Q: What does DFT (r2SCAN) give for Fe2 O7 Sb2 Sr1 (R32)?
A: The net moment per formula unit is 0.00 μB.

Q: What does DFT (PBE) give for Al2 Ce1 O6 Sm1 (Pmc2$_{1}$) (remark: 4f moments left out)?
A: The magnetic moment is 1.0 μB/formula unit.

Q: What does PW91 give for Co1 Cu1 (P$\bar{6}$m2)?
A: The net moment per formula unit is 1.53 μB.

Q: What does DFT (r2SCAN) give for Al1 Fe5 Mn2 (I4/mmm)?
A: The net magnetic moment is 12.42 μB per formula unit.

Task: estimate the DFT (r2SCAN) result for Sc3AsS2 (Immm).
Answer: total spin moment 0.00 μB per formula unit

Task: estimate the hybrid DFT (HSE06) result for Ag5Mn2Sb (I4mm).
Answer: total magnetic moment 0.00 μB per formula unit

Q: What does PBE0 give for Mg3BN3 (P63/mmc)?
A: The net magnetic moment is 0.00 μB per formula unit.

Q: What does DFT (PBE) give for C1 N1 Na1 S1 (Pnma)?
A: The magnetic moment is 0.00 μB/formula unit.